[DFT-PBEsol] otavite (cadmium carbonate) (space group R3̄c): elastic tensor component C13 = 78.92 GPa, elastic tensor component C33 = 101.7 GPa, elastic tensor component C44 = 34.93 GPa, Poisson's ratio from the Hill-averaged bulk and shear moduli = 0.347, vL (polycrystal) = 5.485 km s⁻¹, shear sound speed (polycrystalline) = 2.652 km s⁻¹
[DD-r2SCANH] lithium thiophosphate (space group I4̄2m): calculated E_gap = 5.00 eV
[rev-vdW-DF2] PtPdSe₄ (space group P2₁/c), (001) biaxial strain, ε = +3% (remark: doubtful): E(ε) − E(0) = 10.55 meV per atom
[PBEsol+DMFT at 600 K with a fixed double counting] RbMnCoH₆ (space group Imma), double counting: fixed, kelvin: 600: magnetic-ion share of the DMFT DOS at the gap edge where that share is smaller (0 if gapless or if a wide band sets the gap) = 0.0 %
[r2SCAN+rVV10] HgNbTe₂ (space group P6̄m2) (remark: the magnetic order is undecided): magnetic moment = 0.00 Bohr magnetons per atom
[DFT-r2SCAN] Na2FeO3 (space group Cmc21): maximal altermagnetic spin-splitting energy = 0.11 eV, mean altermagnetic spin-splitting energy ⟨ΔE⟩ = 0.018 eV, E(lowest non-altermagnetic order) − E(lowest altermagnetic order) = 1.9 meV per magnetic atom
[DFT-PBEsol] sodium indate (space group R3̄m): average ε∞ = 3.916, isotropically averaged refractive index n(λ → ∞) = 1.979
[DFT-r2SCAN] KMnCl₂F₂ (space group C2/m): cell volume per atom = 20.6 Å³/atom
[DFT-PBE] (101̄3) BaY₂Au₃Ge₃ surface (space group P3m1): specific surface energy = 0.87 J/m^2
[BLYP] A15 Mo₃Al (space group Pm3̄n): cell volume per atom = 15.9 Å³/atom
[DFT-PBEsol] zinc aluminate spinel, P = 3 GPa: minimum optical phonon frequency ω_min at the Γ point (imaginary modes negative) = 190.5 cm-1, direction-averaged lattice contribution to the thermal conductivity at 300 K = 30.98 W/m-K, isotropic average of the lattice thermal conductivity tensor at 300 K in the absence of isotopic disorder = 31.90 W/m-K [lab value: ZnAl2O4 (Fd-3m) at ambient pressure: thermal conductivity = 27.3 W/(m K) (ceramic, 97.0% dense, xenon flash)]
[HSE06@PBE] AlN, (0001) film, about 15 Å thick, with In for the outermost Al: calculated minimum direct energy gap = 1.242 eV
[r2SCAN+rVV10] RbAuO (space group I4/mmm): ρ = 7.08 g/cm³, energy above the convex hull of competing phases = -48 meV per atom, atomization energy per atom = 3.43 eV/atom
[r2SCAN+rVV10] CsHgSb (space group P6̄m2): ρ = 6.40 g/cm³, energy above the convex hull of competing phases = -54 meV per atom, atomization energy per atom = 1.92 eV/atom, Fermi-level density of states = 0.03 per eV per atom
[DFT-PBEsol] NaHgBi (space group P6₃mc): mean linear thermal expansion coefficient at 300 K (full QHA, PBEsol) = 27.9 ×10⁻⁶ K⁻¹, PBEsol thermal expansion mode cancellation ratio −α_neg/α_pos at 300 K = 0.0 %, isentropic temperature-pressure coefficient (PBEsol, 300 K) = 14.3 K/GPa
[r2SCAN+rVV10] Tl₂GeTe₃ (space group Pnma): magnetic moment = 0.00 Bohr magnetons per atom